First-principles data

Within r2SCAN+U, SrV(BO3)2 (P-1, triclinic) is found to have an electron mass (along b) of 1.8 m_e and an electron mass (at 24° from the normal to the bc plane) of 19 m_e.
Within DFT (r2SCAN), pseudo-hollandite RbCr5Se8 is found to have an electron mass (at 21° from [101]) of 0.80 m_e, an electron mass (along b) of 1.6 m_e and an electron mass (at 19° from [10−1]) of 7.1 m_e.